DFT results

| Formula | Symmetry | Functional | Result |
|---|---|---|---|
| In5Ga2Bi2 | Cmce | r²SCAN+rVV10 | D(EF) with spin-orbit interaction 0.46 per eV per atom |
| PdPtAgIn | F-43m | r2SCAN | D(EF) with spin-orbit interaction 0.38 per eV per atom |
| Sc2PtGa8 | P4/mmm | r2SCAN | D(EF) with spin-orbit interaction 0.32 per eV per atom |
| Hf4Al11Si | Pmmm | r2SCAN | D(EF) with spin-orbit interaction 0.31 per eV per atom; spin-orbit-corrected cohesive energy E_coh 4.68 eV per atom |
| Zr2TaRu5Si2 | P4/mbm | r2SCAN | D(EF) with spin-orbit interaction 0.42 per eV per atom; spin-orbit-corrected cohesive energy E_coh 6.61 eV per atom |
| VRh2Ir8 | C2/m | r2SCAN | D(EF) with spin-orbit interaction 0.91 per eV per atom; spin-orbit-corrected cohesive energy E_coh 6.22 eV per atom |
| RbNpMoO6 | C2/m | r2SCAN | D(EF) with spin-orbit interaction 0.15 per eV per atom |
| La2Rh4PtAs3 | P-4m2 | r2SCAN | D(EF) with spin-orbit interaction 0.44 per eV per atom |
| Bi4Ta3O14 | C2/c | r2SCAN | D(EF) with spin-orbit interaction 0.26 per eV per atom |
| Fe2Pd3Pt4 | C2/m | r2SCAN | D(EF) with spin-orbit interaction 0.73 per eV per atom |
| Mg3Rh2IrIn3 | P-62m | r2SCAN | D(EF) with spin-orbit interaction 0.44 per eV per atom |
| La2PaN4 | Pbam | r2SCAN | D(EF) with spin-orbit interaction 0.24 per eV per atom |